Computed values

Crystal & Space group & Case & Method & Remark & Result \\
\hline
Dy3NTe3 & P21/c & - & r2SCAN and r2SCAN+rVV10 & - & clamped-ion dielectric permittivity ε(∞) 8.56; ionic dielectric constant 10.1; refractive index n 2.93; optical birefringence 0.176; reflectance R (hν < E$_g$) 0.241; clamped-ion polarisability 33.3 Å³ per formula unit \\
C$_3$H$_3$CsN$_2$O$_3$S & P2$_1$/c & - & r2SCAN+rVV10 & - & Pugh's ductility index (B/G) 2.25; longitudinal sound velocity 3.38 km/s; v$_t$ 1.78 km/s; average elastic wave velocity v$_m$ 1.99 km/s; Debye temperature T$_D$ 253 K; κ$_{min}$ 0.70 W/(m·K) \\
BaGa$_2$H$_6$ & R3m & - & rVV10 & - & lowest Γ-point phonon frequency excluding acoustic modes (imaginary reported as negative) -324.9 cm^-1 \\
Zr$_2$Cu$_2$GeSiAs$_2$ & P$\bar{4}$m2 & - & r2SCAN & - & n(Zr 4d) per atom summed over filled states 3.2; centroid of the occupied Zr 4d PDOS (E$_F$ = 0) -3.06 eV; n(Cu 3d) per atom summed over filled states 9.7; centroid of the occupied Cu 3d PDOS (E$_F$ = 0) -3.72 eV; n(Ge 4s) per atom summed over filled states 1.3; centroid of the occupied Ge 4s PDOS (E$_F$ = 0) -9.15 eV \\
MgTe$_3$O$_8$ & C2/c & - & r2SCAN & - & effective mass of holes at 11° to the a-axis 0.53 m0; hole mass along the b-axis 1.7 m0; effective mass of holes at 11° to the ab-plane normal 3.0 m0 \\
CaPd$_4$Cu$_2$ & I4/mmm & - & r2SCAN & - & C$_{11}$ 157 GPa; C$_{12}$ 128 GPa; C$_{13}$ 90.0 GPa; C$_{33}$ 222 GPa; C$_{44}$ 29.8 GPa; C$_{66}$ 40.9 GPa \\
BiFeOTe$_2$ & P1 & - & r2SCAN & has imaginary modes; without LO-TO splitting & highest phonon wavenumber at q = 0 (without LO–TO splitting) 458 cm^-1 \\
BiB4O6(OH)3 & P-1 & - & r2SCAN+rVV10 & - & K$_0$ 44 GPa \\
Zr5TaRh6 & C2/m & - & r2SCAN & - & Re(ε) at 633 nm 5.7; imaginary dielectric function ε$_2$(633 nm) 24 \\
MgZnTe2 & Pmn21 & +1% uniaxial strain along [100] & DD-RSH-CAM & - & calculated band gap E$_g$ 2.8 eV \\
Ca$_4$Ni$_3$Cu & Pmm2 & - & r2SCAN & - & Ca 3d contribution to N(E$_F$) in states per eV per Ca atom 0.26; Ni 3d contribution to N(E$_F$) in states per eV per Ni atom 0.57; Cu 3d contribution to N(E$_F$) in states per eV per Cu atom 0.067 \\
PdCo$_2$PtSn$_2$ & P3m1 & - & PBEsol & without LO-TO splitting & highest phonon wavenumber at q = 0 (without LO–TO splitting) 223 cm^-1 \\
cubic V$_3$Sn(111) deposited on rhombohedral RbTmO$_2$(0001) & - & - & r2SCAN+rVV10 & this method failed a lab check: work of separation & work of separation 0.36 J m⁻² \\
NbAlB & Cmcm & - & r2SCAN & - & calculated band gap E$_g$ 0.0 eV \\
(10$\bar{1}$4)-oriented Sr$_6$PbGeO$_2$ surface & R32 & - & RPBE & - & E$_{ads}$(N) from RPBE 0.26 eV \\
Nb5Ge & Cmmm & (110) surface, ending in Ge over Nb & r2SCAN & - & WF 4.5 eV \\
RhF3 & R-3c & Cl on F's site & r2SCAN with HSE06 band edges & - & (+/0) charge transition level below the CBM 3.07 eV \\
scandium manganese carbide Sc2MnC2 & C2/m, #12 & (0 1 0) slab, 9.3 Å thick layer & SOGGA & - & WF 3.7 eV \\
rubidium lithium yttrium chloride RbLi2YCl6 & R-3, #148 & [0001], [1-100] shear strain component = +5.4% & PET-OMAD-S (machine-learned potential) & without LO-TO splitting & highest phonon wavenumber at q = 0 (without LO–TO splitting) 316 cm^-1 \\
BaAg$_3$In$_4$ & P4/mmm & - & r2SCAN & - & R at λ = 450 nm 67 %; R at λ = 550 nm 66 %; R at λ = 633 nm 73 %; R at λ = 650 nm 76 % \\
Zr$_3$PdPtAuZn$_3$ & P$\bar{6}$ & - & r2SCAN & - & R at λ = 450 nm 54 %; R at λ = 550 nm 57 %; R at λ = 633 nm 62 %; R at λ = 650 nm 61 % \\
Sr$_6$PS$_2$Br$_3$ & C2/m & - & r2SCAN+rVV10 & - & Im ε$_{inter}$ at ħω = 0.5 eV 0.86; Im ε$_{inter}$ at ħω = 0.75 eV 0.70; Im ε$_{inter}$ at ħω = 1 eV 0.94; Im ε$_{inter}$ at ħω = 1.25 eV 0.73; Im ε$_{inter}$ at ħω = 1.5 eV 0.42; Im ε$_{inter}$ at ħω = 2 eV 0.28 \\
Y$_2$Pd$_{12}$BiSb & I4/mmm & - & PET-OMAD-S (machine-learned potential) & - & K$_0$ 147 GPa \\
Ta$_3$Nb$_6$Mo & P2$_1$/m & - & PBEsol+DMFT at 600 K with a fixed double counting, paramagnetic & - & band gap of the paramagnetic state from DMFT 0.0 eV; DMFT quasiparticle mass enhancement m*/m$_b$ 1.06; γ$_{DMFT}$ per f.u. 31.7 mJ/(mol K²); maximum DMFT instantaneous local moment √⟨m_z²⟩ 1.74 μ_B; largest long-time local moment (z component, paramagnetic DMFT) 0.13 μ_B \\
H$_4$MgCdO$_4$ & P1 & - & MACE-MPA-0 (machine-learned potential) & - & isotropic aggregate V$_S$ 2.543 km/s; θ$_D$^el 403.9 K \\
Cu3SbS4 & Pmn21 & Sn substituting for Cu (site 2 of 2), 1 in 12 & r2SCAN & - & electronic DOS in a window of about ±0.4 eV centered on the Fermi energy 0.391 states/eV per atom \\
Co$_2$(TeO$_3$)Cl$_2$ & P2$_1$/m & - & r2SCAN+U+rVV10 & - & V$_{zz}$(Te) -45.5 ×10²¹ V/m²; asymmetry parameter η of the Te EFG tensor 0.11 \\
MgHgSe2 & Pmn21 & - & r2SCAN+rVV10 & - & average vibrational frequency of the magnesium atoms 246 cm^-1; average vibrational frequency of the mercury atoms 58 cm^-1; average vibrational frequency of the selenium atoms 140 cm^-1 \\
ZnAl$_2$Se$_4$ & I$\bar{4}$2m & under biaxial strain of -2% in the (110) plane & HISS & - & lowest Γ-point phonon frequency excluding acoustic modes (imaginary reported as negative) 94.38 cm^-1 \\
(211)-oriented BaLa$_2$O$_4$ surface & Fd$\bar{3}$m & - & r2SCAN & may be polar & surface formation energy 0.9 J m⁻² \\
LaTeCl & P4/nmm & - & r2SCAN+rVV10 & - & modulus of rigidity (G) 31.1 GPa; Young's modulus of elasticity 80.1 GPa; ν 0.29; density ρ 5.89 g/cm^3; modulus of hydrostatic compression 62.5 GPa; universal elastic anisotropy (A$_U$) 0.24 \\
C15 ZrFe2 & Fd-3m & (210) surface & r2SCAN & - & WF 3.6 eV \\